Calculated properties

With HSE06 + SOC, we obtain for valence-band holes in alpha-SrSiO3 (remark: The holes are so heavy that they may hop rather than move in bands, which the calculation assumes) a Seebeck coefficient S at T = 300 K and doping concentration 1e+18 cm⁻³ of 760 uV/K, a Seebeck coefficient S at T = 300 K and doping concentration 1e+19 cm⁻³ of 562 uV/K, a Seebeck coefficient S at T = 300 K and doping concentration 1e+20 cm⁻³ of 363 uV/K and a Seebeck coefficient S at T = 300 K and doping concentration 1e+21 cm⁻³ of 164 uV/K.
Calculations on valence-band holes in K3BP2 (space group C2/c) with HSE06 + SOC yield a Seebeck coefficient S at T = 300 K and doping concentration 1e+18 cm⁻³ of 566 uV/K, a Seebeck coefficient S at T = 300 K and doping concentration 1e+19 cm⁻³ of 370 uV/K, a Seebeck coefficient S at T = 300 K and doping concentration 1e+20 cm⁻³ of 199 uV/K and a Seebeck coefficient S at T = 300 K and doping concentration 1e+21 cm⁻³ of 82 uV/K.
Calculations on valence-band holes in MgSeO4 (space group Cmcm) with r2SCAN + SOC yield a Seebeck coefficient S at T = 300 K and doping concentration 1e+18 cm⁻³ of 653 uV/K, a Seebeck coefficient S at T = 300 K and doping concentration 1e+19 cm⁻³ of 455 uV/K, a Seebeck coefficient S at T = 300 K and doping concentration 1e+20 cm⁻³ of 265 uV/K and a Seebeck coefficient S at T = 300 K and doping concentration 1e+21 cm⁻³ of 126 uV/K.
With r2SCAN + SOC, we obtain for negative charge carriers (e⁻) in SnAlAgS4 (space group Imma) (remark: The undoped crystal's own electrons and holes change the coefficient by 10 μV/K or more up to 10¹⁸ per cm³ at 900 K, and the second set's often at heavier doping and lower temperature too. Those values hang on the gap, and on giving electrons and holes the same relaxation time. r2SCAN usually makes a gap too narrow. HSE06 gives these bands a gap of 1.41 eV) a Seebeck coefficient S at T = 300 K and doping concentration 1e+18 cm⁻³ of -310 uV/K, a Seebeck coefficient S at T = 300 K and doping concentration 1e+19 cm⁻³ of -135 uV/K and a Seebeck coefficient S at T = 300 K and doping concentration 1e+20 cm⁻³ of -38 uV/K.
Calculations on negative charge carriers (e⁻) in ZnAgPO4 (space group P2_1/c) with r2SCAN + SOC yield a Seebeck coefficient S at T = 300 K and doping concentration 1e+18 cm⁻³ of -399 uV/K, a Seebeck coefficient S at T = 300 K and doping concentration 1e+19 cm⁻³ of -209 uV/K and a Seebeck coefficient S at T = 300 K and doping concentration 1e+20 cm⁻³ of -66 uV/K.
Calculations on holes in Bi2In2Se5 (space group P-3m1) with r2SCAN + SOC (remark: The undoped crystal's own electrons and holes change the coefficient by 10 μV/K or more up to 10²⁰ per cm³ at 300 K, up to 10²¹ at 600 K and up to 10²¹ at 900 K, and the second set's often at heavier doping and lower temperature too. Those values, of which some even have their sign reversed, hang on the overlap, and on giving electrons and holes the same relaxation time. r2SCAN can close a real gap. HSE06 gives these bands no gap) yield a Seebeck coefficient S at T = 300 K and doping concentration 1e+18 cm⁻³ of 6 uV/K, a Seebeck coefficient S at T = 300 K and doping concentration 1e+20 cm⁻³ of 11 uV/K and a Seebeck coefficient S at T = 300 K and doping concentration 1e+21 cm⁻³ of 19 uV/K.
With r2SCAN + SOC, we obtain for negative charge carriers (e⁻) in AlGaZnTe4 (space group I-4) a Seebeck coefficient S at T = 300 K and doping concentration 1e+18 cm⁻³ of -378 uV/K, a Seebeck coefficient S at T = 300 K and doping concentration 1e+19 cm⁻³ of -190 uV/K, a Seebeck coefficient S at T = 300 K and doping concentration 1e+20 cm⁻³ of -61 uV/K and a Seebeck coefficient S at T = 300 K and doping concentration 1e+21 cm⁻³ of -31 uV/K.
With HSE06 + SOC, we obtain for valence-band holes in alpha-NaFeO2-type HfSrN2 (space group R-3m) a Seebeck coefficient S at T = 300 K and doping concentration 1e+18 cm⁻³ of 404 uV/K, a Seebeck coefficient S at T = 300 K and doping concentration 1e+19 cm⁻³ of 218 uV/K, a Seebeck coefficient S at T = 300 K and doping concentration 1e+20 cm⁻³ of 100 uV/K and a Seebeck coefficient S at T = 300 K and doping concentration 1e+21 cm⁻³ of 41 uV/K.